According to r2SCAN, orthorhombic SrZnGaAl2 in #44 has a DOS at EF of 0.24 per eV per atom.